First-principles data

r2SCAN meta-GGA predicts that MnIrNiAl (Pmmm) (remark: doubtful: it relaxed to a cell whose proportions differ from the given one's by over 8%) has a lowest zone-centre optic mode frequency (negative when imaginary) of 126.9 1/cm. rVV10 gives CClAs (I4mm) a lowest zone-centre optic mode frequency (negative when imaginary) of 59.90 1/cm. DFT (PBEsol) gives ordered In<sub>0.4</sub>Al<sub>0.6</sub>As (I-4m2) (under 4 GPa) a lowest zone-centre optic mode frequency (negative when imaginary) of 43.43 1/cm. DFT (PBEsol) predicts that TaIrCoNi (I-4m2) (in the TaIrPtNi lattice) has a lowest zone-centre optic mode frequency (negative when imaginary) of 122.1 1/cm. r2SCAN meta-GGA predicts that BiSc<sub>2</sub>AlN<sub>4</sub> (Pmmm) has a lowest zone-centre optic mode frequency (negative when imaginary) of -235.6 1/cm. r2SCAN meta-GGA predicts that monoclinic copper germanium sulfide (Cc) (-0.75% isotropic strain within the (001) plane) has a lowest zone-centre optic mode frequency (negative when imaginary) of 68.24 1/cm. DFT (PBEsol) gives La<sub>6</sub>Cu<sub>3</sub>Ni (Amm2) (+1% [010] uniaxial strain, lateral dimensions fixed) a lowest zone-centre optic mode frequency (negative when imaginary) of -34.18 1/cm. PET-OMAD-S (machine-learned potential) gives SrBiAsO<sub>6</sub> (P312) (-1.2% isotropic strain within the (0001) plane) a lowest zone-centre optic mode frequency (negative when imaginary) of 106.0 1/cm. PET-OMat-S (machine-learned potential) predicts that Fe<sub>3</sub>Ni<sub>2</sub> (C2/m) has a lowest zone-centre optic mode frequency (negative when imaginary) of 52.23 1/cm. PET-OMAD-S (machine-learned potential) predicts that RbCa<sub>2</sub>Cl<sub>5</sub> (Immm) has a lowest zone-centre optic mode frequency (negative when imaginary) of 41.23 1/cm. MACE-MPA-0 (machine-learned potential) predicts that TiMo (Imma) has a lowest zone-centre optic mode frequency (negative when imaginary) of 166.3 1/cm. HSE06 hybrid DFT gives Ba3Ga2O6 (I4/mmm) (on the lattice of Sr3Ga2O6) a lowest zone-centre optic mode frequency (negative when imaginary) of 70.44 1/cm. DFT (PBEsol) predicts that NiSn<sub>4</sub> (I4/mmm) (-2.4% isotropic strain within the (001) plane) has a lowest zone-centre optic mode frequency (negative when imaginary) of 40.95 1/cm. Stillinger-Weber (force field) gives ordered ZnSe<sub>0.5</sub>Te<sub>0.5</sub> (P3m1) (under 1 GPa) a lowest zone-centre optic mode frequency (negative when imaginary) of 30.51 1/cm. r2SCAN meta-GGA predicts that Cd5SSeTe3 (R3m) (+0.8% uniaxial strain along [0001]) has a lowest zone-centre optic mode frequency (negative when imaginary) of 21.33 1/cm. MACE-MPA-0 (machine-learned potential) predicts that ZrIr<sub>8</sub> (I4/mmm) has a lowest zone-centre optic mode frequency (negative when imaginary) of 93.24 1/cm. r2SCAN meta-GGA predicts that BeHg2ZnTe4 (R3m) (+2.4% biaxial strain in the (10-10) plane, other dimensions held) has a lowest zone-centre optic mode frequency (negative when imaginary) of 20.03 1/cm. r²SCAN+D3(BJ) predicts that ZrSn<sub>2</sub>S<sub>2</sub>Se<sub>4</sub> (P3m1) has a lowest zone-centre optic mode frequency (negative when imaginary) of 20.13 1/cm. HSE06 hybrid DFT gives WNi<sub>3</sub>Ga<sub>2</sub> (P4/mmm) a lowest zone-centre optic mode frequency (negative when imaginary) of 97.21 1/cm. r2SCAN meta-GGA gives CsRbAs2F8 (C2) a lowest zone-centre optic mode frequency (negative when imaginary) of 36.90 1/cm, a mean electronic dielectric constant ε<sub>∞</sub> of 2.123 and a polarization-averaged long-wavelength refractive index of 1.457. HSE06 hybrid DFT gives LaAgSi (I4<sub>1</sub>md) (+2.4% isotropic strain within the (001) plane) a lowest zone-centre optic mode frequency (negative when imaginary) of 58.89 1/cm. DFT (PBEsol) predicts that AuSn<sub>2</sub>Sb (R-3m) has a lowest zone-centre optic mode frequency (negative when imaginary) of 76.26 1/cm. MACE-MPA-0 (machine-learned potential) gives K2HfNbO6 (Fm-3m) a lowest zone-centre optic mode frequency (negative when imaginary) of 118.2 1/cm. HISS predicts that Zr2InAl (P4/mmm) (+1% biaxial strain in the (100) plane) has a lowest zone-centre optic mode frequency (negative when imaginary) of 100.8 1/cm.